Simulation summary

formula, symmetry, theory, result, experimental value
TiRh2Au, P4/mmm, r2SCAN, magnetization 0.091 T; spin polarization at the Fermi level -20 %, -
La2FePdO6, C2/m, r²SCAN+U, magnetization 0.37 T, -
Y2FeCoSi2, P-4m2, r2SCAN, magnetization 0.034 T; spin polarization at the Fermi level -23 %, -
KPu2O7, Cmmm, r2SCAN, magnetization 0.21 T; spin polarization at the Fermi level 100 %, -
KTl2V3F12, R-3m, r²SCAN+U, magnetization 0.25 T, -
HgPuV2O8, C2/m, r²SCAN+U, magnetization 0.23 T, -
Na6AlF12, R-3, r2SCAN, magnetization 0.14 T, -
Fe3Ni2, Immm, r2SCAN, magnetization 2.06 T; spin polarization at the Fermi level -58 %, "Fe0.6Ni0.4 (alloy, L1_0, P4/mmm): saturation magnetisation 1.847 T (film)"
Ca5Y3Mn3Ti5O24, P1, r²SCAN+U, magnetization 0.31 T, -
La6Sn2Si, Amm2, r2SCAN, magnetization 0.035 T; spin polarization at the Fermi level 22 %, -
Cs2RbCdF6, Fm-3m, r2SCAN, magnetization 0.055 T; spin polarization at the Fermi level -100 %, -
V6Fe7, R-3m, r2SCAN, magnetization 0.57 T; spin polarization at the Fermi level -24 %, -
MgCrPuO6, P-31c, r²SCAN+U, magnetization 0.47 T, -
Mn6Co5Ni, Immm, r2SCAN, magnetization 2.11 T; spin polarization at the Fermi level 84 %, -
Sr2Zn2Ga, C2/m, r2SCAN, magnetization 0.018 T; spin polarization at the Fermi level 5 %, -
GaTa4Te6Se2, Imm2, r²SCAN+rVV10, magnetization 0.035 T, -
TlHgPuBr6, P-31c, r²SCAN+U, magnetization 0.17 T, -
NiCo2IrSe8, P2/m, r2SCAN, magnetization 0.063 T; spin polarization at the Fermi level 54 %, -
Mn2Co2Ir2AlSi, P-4m2, r2SCAN, magnetization 1.05 T; spin polarization at the Fermi level 79 %, -
Mn2Pd4SnSb, R-3m, r2SCAN, magnetization 0.78 T; spin polarization at the Fermi level 0.0 %, -
Sc6MnSn2, P-62m, r2SCAN, magnetization 0.015 T; spin polarization at the Fermi level 67 %, -
CuGa2Se3S, P1, r2SCAN, magnetization 0.031 T; spin polarization at the Fermi level -27 %, -
Rb2HgNpCl6, R3, r²SCAN+U, magnetization 0.086 T, -
GdPdIn2, Cmcm, r2SCAN, magnetization 0.97 T; spin polarization at the Fermi level -31 %, -
Li6FeO4, P42/nmc, r²SCAN+U, magnetization 0.47 T, -
YMoFe11, Imm2, r2SCAN, magnetization 1.74 T; spin polarization at the Fermi level 7 %, "YMoFe11 (tetragonal, I4/mmm): saturation magnetisation 1.12 T"
Ta3MnRu4, Pmmm, r2SCAN, magnetization 0.015 T; spin polarization at the Fermi level 12 %, -
V3Mn2Ni, P4/mmm, r2SCAN, magnetization 0.28 T; spin polarization at the Fermi level 21 %, -
Mo2Co3Ir3, P-6m2, r2SCAN, magnetization 0.40 T; spin polarization at the Fermi level 4 %, -
TiCrB4, Immm, r2SCAN, magnetization 0.44 T; spin polarization at the Fermi level 12 %, -
Cs2TlUBr6, Pmmn, r²SCAN+U, magnetization 0.077 T, -
ScMn10Si2, Cmcm, r2SCAN, magnetization 0.084 T; spin polarization at the Fermi level -12 %, -